DFT results

| compound | space group | method | cell volume V [Å³] | number of formula units Z | volume per atom [Å³] |
|---|---|---|---|---|---|
| PtNiSi2 | Pmn21 | DFT-PBE | 111.0 | 2 | 13.88 |